First-principles data

| Compound | Symmetry | Theory | Remark | Result |
|---|---|---|---|---|
| SrSc(BO₃)₂ | R3̄ | r2SCAN | - | volume-specific absorption cross-section σ_abs/V of a small sphere in H₂O (400–700 nm) 3.0 μm²/μm³; volume-specific absorption cross-section σ_abs/V of a small sphere in H₂O (700–1350 nm) 11 μm²/μm³ |
| TiNiAl | P63/mmc | PET-OMat-S (machine-learned potential) | - | lowest optical-branch frequency at the BZ center (negative for an imaginary mode) 63.48 cm⁻¹ |
| Y₂Mn₃Al₉ | Cmcm | r2SCAN | - | plasma frequency 2.17 eV; r.m.s. Fermi speed 3.15 ×10⁵ m/s; ρ_0 × λ 38.9 ×10⁻¹⁶ Ω m²; min. plasma freq. 1.91 eV; maximum plasma energy ħω_p 2.45 eV; resistivity–mean free path product along the best axis 27.8 ×10⁻¹⁶ Ω m² |
| LaNi₃PtB | P6/mmm | r2SCAN | - | La 5d PDOS per atom integrated over occupied states 2.3; occupied La 5d band centre relative to E_F -3.35 eV; La 4f PDOS per atom integrated over occupied states 0.3; occupied La 4f band centre relative to E_F -2.36 eV; Ni 3d PDOS per atom integrated over occupied states 8.8; occupied Ni 3d band centre relative to E_F -2.23 eV |
| VCr₃Ir₄ | I4/mmm | r2SCAN + SOC | - | local orbital moment on V for spin quantisation along the c axis 0.075 μ_B; orbital moment μ_L of V for spins parallel to the a axis 0.028 μ_B |
| amorphous Ge23Se48Te29 | - | r2SCAN+rVV10 | a learned potential made the glass | c_v (harmonic, 100 K) 0.196 J g⁻¹ K⁻¹; c_v (harmonic, 150 K) 0.229 J g⁻¹ K⁻¹; c_v (harmonic, 200 K) 0.246 J g⁻¹ K⁻¹; c_v (harmonic, 250 K) 0.254 J g⁻¹ K⁻¹; c_v (harmonic, 300 K) 0.260 J g⁻¹ K⁻¹; c_v (harmonic, 400 K) 0.265 J g⁻¹ K⁻¹ |
| CaLaCo₂ | Amm2 | r2SCAN | - | plasma frequency 1.55 eV; r.m.s. Fermi speed 2.23 ×10⁵ m/s; ρ_0 × λ 49.3 ×10⁻¹⁶ Ω m²; min. plasma freq. 1.28 eV; maximum plasma energy ħω_p 1.69 eV; resistivity–mean free path product along the best axis 40.6 ×10⁻¹⁶ Ω m² |
| C8H5NO | P21/c | r2SCAN+rVV10 shifted to the HSE06 gap | - | real part of the refractive index at 589 nm with the electric field 28° off the a axis 1.52; index of refraction for b-polarized light (589 nm) 1.98; n (λ = 589 nm, E at 30° to c) 2.19 |
| WSnSe₄ | Cm | r2SCAN | - | density of states within about 0.2 eV of the Fermi energy 0.355 states/eV per atom |
| Y3Mn2Sb3O14 | R-3m | r2SCAN+U | - | hole effective density of states (Nv) at room temperature 1.1e+21 per cm³; energy offset ΔE to the next same-spin valence band 0.00 eV; energy separation between the spin-up and spin-down valence-band maxima 0.76 eV |
| C₆H₃₈B₂MgN₁₈ | R3̄ | r2SCAN+rVV10 | - | electron eff. mass (ab plane) 2.9 mₑ; m_e*[001] 0.78 mₑ |
| PdAu₆In₂ | C2/m | r2SCAN | - | Pd 4d partial density of states at the Fermi level per eV per Pd atom 0.21; Au 5d partial density of states at the Fermi level per eV per Au atom 0.083; In 5s partial density of states at the Fermi level per eV per In atom 0.12; In 5p partial density of states at the Fermi level per eV per In atom 0.36 |